Computed values

K3Tl3CrBr8 (C2/m)
functional: r²SCAN+U+rVV10
chromium site moment: 3.62 μB

alpha-quartz silicon(IV) oxide, substitutional Ga impurity at the Si site neighboring a substitutional Mg impurity at the Si site
functional: DFT-HSE06
remark: the host may rearrange around Mg_Si(+1); a lower state of Mg_Si(+1) may be missing
E_bind (Fermi level at the valence band maximum, energy cost of separating the pair): 1.06 eV